Computed values

Within HISS, tetragonal tungsten(VI) sulfide (WS$_{3}$) (P4/ncc) is found to have a unit cell volume of 405.8 Å³ and a number of formula units Z of 4.